Calculated properties

When the H interstitial (Hᵢ) in SiAsTe₃ in R3̄ (Δμ at the growth limit of lowest defect ΔH_f) is calculated with r2SCAN+rVV10 with HSE06 band edges, the formation energy with the Fermi level at midgap is 1.15 eV.

We ran r2SCAN with spin–orbit coupling on Ba2SrB2S6 in C2/m and found that its valence-band spin splitting Δ_v is 0.00 meV, its VB spin-splitting coefficient α is 0.00 eV Å, its spin-orbit-induced spin splitting in the conduction band is 0.00 meV and its spin-splitting coefficient α_CB is 0.00 eV Å.

We ran r²SCAN on Ag₅Y₄La in P4/mmm and found that its interband contribution to ε_2 at 3 eV is 6.4 and its interband contribution to ε_2 at 5 eV is 5.6.

We ran PBEsol on L12 Rh₃Ta and found that its N(E) within ~0.2 eV of E_F is 0.529 states/eV per atom and its average v_F is 5.295 10⁵ m/s.

We ran r²SCAN on a random alloy of Y0.492Ho0.508N in Fm-3m and found that its formation energy per atom is -2.00 eV atom⁻¹.

When AgP₃O₈ in C2/m is calculated with HSE06, the theoretical electronic band gap is 4.91 eV.

When RhSrSi₃ in I4mm is calculated with PET-OMAD-S (machine-learned potential), the G_H is 42.42 GPa, the E_VRH is 111.1 GPa, the elastic constant C11 is 127.8 GPa, the elastic constant C12 is 79.11 GPa, the elastic constant C13 is 74.29 GPa and the elastic constant C33 is 167.1 GPa.

We ran r2SCAN+rVV10 on C₂H₆O₆Sr in P2₁2₁2₁ and found that its average Bader charge of Sr is 1.70 e, its average Bader charge of H is 0.45 e, its average Bader charge of C is 1.72 e and its average Bader charge of O is -1.30 e.

When a substitutionally disordered alloy of Hf(S₀.₈₇₂O₀.₁₂₈)₂ in P3̄m1 is calculated with HSE06, the theoretical E_g^SOC is 2.14 eV, the theoretical minimum direct band gap over the sampled k-points is 3.11 eV and the theoretical bandgap bowing coefficient b is 2.96 eV.

We ran r²SCAN on Bi₃Zr₅S in P6₃/mcm and found that its formation energy per atom is -0.77 eV atom⁻¹.

We ran r2SCAN+rVV10 on RbGeH in P21/m and found that its Rb 4p orbital occupancy per atom is 6.0, its centre of gravity of the occupied Rb 4p states with respect to the top of the valence band is -12.20 eV, its Ge 4s orbital occupancy per atom is 1.5, its centre of gravity of the occupied Ge 4s states with respect to the top of the valence band is -7.68 eV, its Ge 4p orbital occupancy per atom is 3.0 and its centre of gravity of the occupied Ge 4p states with respect to the top of the valence band is -2.23 eV.

We ran r²SCAN on ScYSi₂ in Amm2 and found that its ρλ figure of merit along the worst transport axis is 48.6 ×10⁻¹⁶ Ω m².

When MnGeO₄ in I4₁md (transition: Néel) is calculated with HSE06 fit to orders, the Curie–Weiss temperature Θ_CW from a spin-model fit to HSE06 energies of magnetic orders is -66 K.

We ran r²SCAN on FeCrV₂ in P4/mmm and found that its density of states at the Fermi energy is 0.46 per eV per atom.

We ran HISS on K₂Rb₃CsAs₂ in P3m1 (3 GPa) and found that its cell volume per atom is 35.5 Å³/atom.

We ran HSE06 on PdNaCsSb₂ in Cmcm and found that its theoretical electronic band gap is 1.06 eV.